- YZrTaN3 [P21/m]: DFT-r2SCAN (remark: metallic, and in good metals electrons carry most of the heat) bulk/shear modulus ratio 1.66, longitudinal wave velocity 6.96 km s⁻¹, sound velocity vT (shear mode) 4.03 km s⁻¹, mean sound speed 4.47 km s⁻¹, Debye temperature TD 575 K, minimal lattice thermal conductivity (k_min) 1.6 W m⁻¹ K⁻¹
- tetragonal NiZnCu2Te4 [I-42m, #121]: r²SCAN+rVV10 (remark: metallic, and in good metals electrons carry most of the heat) bulk/shear modulus ratio 5.39, longitudinal wave velocity 3.38 km s⁻¹, sound velocity vT (shear mode) 1.30 km s⁻¹, mean sound speed 1.48 km s⁻¹, Debye temperature TD 151 K, minimal lattice thermal conductivity (k_min) 0.39 W m⁻¹ K⁻¹
- orthorhombic FeMo3Nb4 [Pmmm, #47]: DFT-r2SCAN (remark: metallic, and in good metals electrons carry most of the heat) bulk/shear modulus ratio 2.58, longitudinal wave velocity 5.81 km s⁻¹, sound velocity vT (shear mode) 2.94 km s⁻¹, mean sound speed 3.29 km s⁻¹, Debye temperature TD 387 K, minimal lattice thermal conductivity (k_min) 1.0 W m⁻¹ K⁻¹
- La6As5Te [C2/m]: r²SCAN+rVV10 (remark: metallic, and in good metals electrons carry most of the heat) bulk/shear modulus ratio 1.66, longitudinal wave velocity 4.54 km s⁻¹, sound velocity vT (shear mode) 2.62 km s⁻¹, mean sound speed 2.91 km s⁻¹, Debye temperature TD 279 K, minimal lattice thermal conductivity (k_min) 0.56 W m⁻¹ K⁻¹
- K4P4O12·2H2O [P-1]: DFT-r2SCAN bulk/shear modulus ratio 2.53, longitudinal wave velocity 4.20 km s⁻¹, sound velocity vT (shear mode) 2.14 km s⁻¹, mean sound speed 2.39 km s⁻¹, Debye temperature TD 295 K, minimal lattice thermal conductivity (k_min) 0.81 W m⁻¹ K⁻¹
- tetragonal GdBa2O4 [I4/mmm, #139]: DFT-r2SCAN (remark: metallic, and in good metals electrons carry most of the heat) bulk/shear modulus ratio 2.08, longitudinal wave velocity 4.78 km s⁻¹, sound velocity vT (shear mode) 2.59 km s⁻¹, mean sound speed 2.89 km s⁻¹, Debye temperature TD 325 K, minimal lattice thermal conductivity (k_min) 0.79 W m⁻¹ K⁻¹
- Ba2NiF6 [I4/mmm]: r²SCAN+U bulk/shear modulus ratio 2.01, longitudinal wave velocity 4.55 km s⁻¹, sound velocity vT (shear mode) 2.49 km s⁻¹, mean sound speed 2.78 km s⁻¹, Debye temperature TD 336 K, minimal lattice thermal conductivity (k_min) 0.88 W m⁻¹ K⁻¹